First-principles data

- tetragonal Al2NiFe (space group P4/mmm): r²SCAN average Bader volume of Fe 18.5 Å3, average Bader volume of Ni 17.2 Å3, average Bader volume of Al 5.7 Å3